{"formula": "SiYOx glass (Si:Y = 80:20)", "xc": "a learned potential", "density (d) [g/cm3]": 2.752, "total atomic number density [atoms/nm³]": 68.018, "mean cationic coordination number": 4.417}
{"formula": "NiIr7", "sg": "Fm-3m", "xc": "r2SCAN", "crystal density [g/cm3]": 20.96, "average distance from each atom to its closest neighbor [Å]": 2.699, "a [Å]": 7.635, "Ni-site bond length averaged over the 12 nearest neighbours [Å]": 2.699}
{"formula": "manganese orthovanadate (Mn3V2O8)", "sg": "Cmce", "xc": "r2SCAN", "crystal density [g/cm3]": 4.33, "energy above the convex hull of competing phases [meV per atom]": -13, "cohesion energy [eV/atom]": 5.58}
{"formula": "SiYAlOx glass (Si:Y:Al = 83:11:6)", "xc": "a learned potential", "density (d) [g/cm3]": 2.502, "total atomic number density [atoms/nm³]": 67.211, "mean cationic coordination number": 4.228}
{"formula": "Ta9In3N4", "sg": "P-31m", "xc": "r2SCAN", "crystal density [g/cm3]": 13.74, "cohesion energy [eV/atom]": 6.80, "total DOS at the Fermi energy [per eV per atom]": 0.466}
{"formula": "Sm3Co2Ge3", "sg": "Cmcm", "xc": "r2SCAN", "crystal density [g/cm3]": 8.12, "energy above the convex hull of competing phases [meV per atom]": 45, "total DOS at the Fermi energy [per eV per atom]": 0.33}
{"formula": "AgGaP2Se6", "sg": "Pbca", "xc": "r2SCAN+rVV10", "crystal density [g/cm3]": 4.62, "energy above the convex hull of competing phases [meV per atom]": -15, "cohesion energy [eV/atom]": 3.23, "expt.": "AgGaP2Se6 (β, trigonal): density = 5.05 g/cm³ (calculated from lattice parameters, X-ray density)"}
{"formula": "CaLa2Te4", "sg": "I-42d", "xc": "r2SCAN+rVV10", "crystal density [g/cm3]": 6.13, "energy above the convex hull of competing phases [meV per atom]": 19, "cohesion energy [eV/atom]": 4.83}
{"formula": "Sc2Si2O7", "sg": "P21/c", "xc": "r2SCAN", "crystal density [g/cm3]": 3.34, "energy above the convex hull of competing phases [meV per atom]": 64, "cohesion energy [eV/atom]": 6.77, "expt.": "Sc2Si2O7 (C2/m): density = 3.39 g/cm³"}
{"formula": "PtCd", "sg": "P4/mmm", "xc": "r2SCAN", "crystal density [g/cm3]": 15.00, "energy above the convex hull of competing phases [meV per atom]": -56, "cohesion energy [eV/atom]": 3.78, "total DOS at the Fermi energy [per eV per atom]": 0.26}
{"formula": "ScAl4Sb2P3", "sg": "P1", "xc": "PBEsol", "crystal density [g/cm3]": 3.336, "average distance from each atom to its closest neighbor [Å]": 2.447, "a [Å]": 5.879, "unit-cell parameter b [Å]": 6.964, "c [Å]": 7.073, "average distance between P and its 4 nearest neighbours [Å]": 2.413}
{"formula": "Ge–Te glass (28 at.% Ge and 72 at.% Te)", "xc": "r2SCAN+rVV10", "remark": "a learned potential made the glass", "volumetric mass density [g/cm3]": 5.44}
{"formula": "SiZrAlOx glass (Si:Zr:Al = 74:21:5)", "xc": "r2SCAN+rVV10", "remark": "a learned potential made the glass", "mass per unit volume [g/cm3]": 2.860, "Young's modulus [GPa]": 73.943, "mean cationic coordination number ⟨CN⟩": 4.286, "average bond length [Å]": 1.736, "formation energy E_f [eV/atom]": -3.097}
{"formula": "KLi4Pb8", "sg": "I4/mmm", "xc": "r2SCAN", "crystal density [g/cm3]": 8.02, "energy above the convex hull of competing phases [meV per atom]": 18, "cohesion energy [eV/atom]": 2.53, "total DOS at the Fermi energy [per eV per atom]": 0.30}
{"formula": "trigonal GST", "xc": "r2SCAN+rVV10", "crystal density [g/cm3]": 6.27, "expt.": "density = 6.441 g/cm³ (trigonal, X-ray density)"}
{"formula": "Ag3F5", "sg": "P21/m", "xc": "r2SCAN", "crystal density [g/cm3]": 6.10, "energy above the convex hull of competing phases [meV per atom]": 32, "cohesion energy [eV/atom]": 2.87}
{"formula": "cubic perovskite cesium calcium hydride", "xc": "r2SCAN", "crystal density [g/cm3]": 3.00, "energy above the convex hull of competing phases [meV per atom]": 6, "cohesion energy [eV/atom]": 2.46}
{"formula": "Sr4Ni3O10", "sg": "Pbca", "xc": "r2SCAN", "crystal density [g/cm3]": 5.48, "energy above the convex hull of competing phases [meV per atom]": 24, "cohesion energy [eV/atom]": 4.96}
{"formula": "ordered Bi2Se0.5S2.5", "sg": "R-3m", "xc": "r2SCAN+rVV10", "crystal density [g/cm3]": 6.70, "energy above the convex hull of competing phases [meV per atom]": 38, "cohesion energy [eV/atom]": 3.24}
{"formula": "SrHg2In2", "sg": "I4/mmm", "xc": "r2SCAN", "crystal density [g/cm3]": 8.75, "energy above the convex hull of competing phases [meV per atom]": -8, "cohesion energy [eV/atom]": 1.93, "total DOS at the Fermi energy [per eV per atom]": 0.38}
{"formula": "Hf3Zr2N4", "sg": "C2/m", "xc": "r2SCAN", "crystal density [g/cm3]": 10.91, "energy above the convex hull of competing phases [meV per atom]": 41, "cohesion energy [eV/atom]": 7.28, "total DOS at the Fermi energy [per eV per atom]": 0.33}
{"formula": "Ta7Cr6", "sg": "R-3m", "xc": "r2SCAN", "crystal density [g/cm3]": 13.2}
{"formula": "Li2PrGe2", "sg": "I4/mmm", "xc": "r2SCAN", "crystal density [g/cm3]": 4.99, "energy above the convex hull of competing phases [meV per atom]": 8, "total DOS at the Fermi energy [per eV per atom]": 0.24}
{"formula": "In5Se8", "sg": "F-43m", "xc": "r2SCAN+rVV10", "crystal density [g/cm3]": 5.77}
{"formula": "Zr4Pd5Sb5", "sg": "I-4", "xc": "r2SCAN", "crystal density [g/cm3]": 7.89, "energy above the convex hull of competing phases [meV per atom]": 11, "cohesion energy [eV/atom]": 4.82, "total DOS at the Fermi energy [per eV per atom]": 0.33}
{"formula": "Ru3Se5F2", "sg": "P2_1/c", "xc": "r2SCAN+rVV10", "crystal density [g/cm3]": 7.15, "energy above the convex hull of competing phases [meV per atom]": 71, "cohesion energy [eV/atom]": 4.36, "total DOS at the Fermi energy [per eV per atom]": 0.21}
{"formula": "BC9N2", "sg": "Pm", "xc": "r2SCAN+rVV10", "crystal density [g/cm3]": 2.25, "energy above the convex hull of competing phases [meV per atom]": 132, "cohesion energy [eV/atom]": 7.21, "total DOS at the Fermi energy [per eV per atom]": 0.05}
{"formula": "TaGaOx glass (Ta:Ga = 79:21)", "xc": "r2SCAN+rVV10", "remark": "a learned potential made the glass", "volumetric mass density [g/cm3]": 7.13}
{"formula": "ZrCo2Si2", "sg": "I4/mmm", "xc": "PBEsol", "crystal density [g/cm3]": 6.70, "energy above the convex hull of competing phases [meV per atom]": -28, "total DOS at the Fermi energy [per eV per atom]": 0.48}
{"formula": "CaMnF6", "sg": "C2/m", "xc": "r2SCAN+U", "crystal density [g/cm3]": 2.86, "expt.": "CaMnF6 (LiSbF6 type, R-3): density = 3.07 g/cm³ (powder, X-ray density)"}
{"formula": "LuMgTiH7", "sg": "P2_1/c", "xc": "r2SCAN+rVV10", "crystal density [g/cm3]": 5.16, "energy above the convex hull of competing phases [meV per atom]": 52, "cohesion energy [eV/atom]": 3.25, "total DOS at the Fermi energy [per eV per atom]": 0.10}
{"formula": "NbSiBiOx glass (Nb:Si:Bi = 55:38:7)", "xc": "r2SCAN+rVV10", "remark": "a learned potential made the glass", "mass per unit volume [g/cm3]": 3.785, "Young's modulus [GPa]": 58.542, "mean cationic coordination number ⟨CN⟩": 4.829, "average bond length [Å]": 1.862, "formation energy E_f [eV/atom]": -2.797}